First-principles data

Calculations on the magnesium tungsten oxide MgWO4 in Pbcn (at 300 K) with r2SCAN yield a phonon frequency below which 50% of the heat is carried of 67 cm⁻¹ and a phonon frequency below which 90% of the heat is carried of 226 cm⁻¹.
With r2SCAN, we obtain for the strontium silver oxide Sr2AgO3 in Immm a stiffness coefficient c44 of 75.0 GPa, a stiffness coefficient c55 of 32.7 GPa and a stiffness coefficient c66 of 27.9 GPa.
Calculations on Ba3CaNi in Pm-3m with r2SCAN yield a n(Ba 5p) per atom summed over filled states of 6.0, a mean energy of the filled barium 5p states measured from the Fermi level of -14.21 eV, a n(Ni 3d) per atom summed over filled states of 9.2 and a mean energy of the filled nickel 3d states measured from the Fermi level of -1.39 eV.
Calculations on Sn(BF4)2 in C2/m with r2SCAN+rVV10 yield a dE_g/dP of -27.0 meV/GPa, a theoretical volume deformation potential of the band gap aV of 1.13 eV, a theoretical volume deformation potential of the minimum direct band gap of 0.56 eV and a bulk modulus (K) of 41.8 GPa.
Calculations on low-pressure Mg3BN3 (+0.75% biaxial strain in the (0001) plane) with PET-MAD-S 1.6 (machine-learned potential) (remark: without LO-TO splitting) yield a maximum zone-center phonon frequency (no LO-TO splitting) of 1786 cm⁻¹.
With r2SCAN+rVV10, we obtain for the cesium rubidium protactinium selenide Cs2RbPaSe4 in P2/m (at 300 K) a phonon frequency below which 50% of the heat is carried of 55 cm⁻¹ and a phonon frequency below which 90% of the heat is carried of 147 cm⁻¹.
With r2SCAN, we obtain for the calcium yttrium hafnium nitride Ca2Y2Hf4N7 in P-3m1 a cell volume per atom of 14.0 Å³/atom.
With r2SCAN, we obtain for intermetallic TiCuAuZn in F-43m a n(Ti 3d) per atom summed over filled states of 3.2, a mean energy of the filled titanium 3d states measured from the Fermi level of -1.95 eV, a n(Cu 3d) per atom summed over filled states of 9.7, a mean energy of the filled copper 3d states measured from the Fermi level of -3.12 eV, a n(Au 5d) per atom summed over filled states of 9.6 and a mean energy of the filled gold 5d states measured from the Fermi level of -5.58 eV.